TaMnRuGe (F-43m, no. 216) was studied in r2SCAN, where its net magnetic moment μ equals 0.00 Bohr magnetons per atom. Gd2O2Te (I4/mmm) was studied in r2SCAN, where its net magnetic moment μ equals 2.80 Bohr magnetons per atom. Within r²SCAN+U, Lu2Bi2Ti3O12 (P21/c) is found to have a net magnetic moment μ of 0.00 Bohr magnetons per atom. BiSbTe3 (R-3m, no. 166) was studied in rev-vdW-DF2, where its net magnetic moment μ equals 0.00 Bohr magnetons per atom. Within r2SCAN, Y2IrO5 (C2/m) is found to have a net magnetic moment μ of 0.00 Bohr magnetons per atom. Within r2SCAN, Ni3Ir2Zn2 (C2/m, no. 12) is found to have a net magnetic moment μ of 0.33 Bohr magnetons per atom. ZnBeS2 (I-42d, no. 122) was studied in r2SCAN, where its net magnetic moment μ equals 0.00 Bohr magnetons per atom. Within r²SCAN+U, K2CdNiF6 (Fm-3m, no. 225) is found to have a net magnetic moment μ of 0.00 Bohr magnetons per atom.